Computed values

As1 Pb1 Tl1 (space group P-3m1)
functional: r2SCAN
volumetric mass density: 9.34 g/cm^3
cohesive energy of the solid: 2.59 eV per atom
DOS at the Fermi level: 0.37 per eV per atom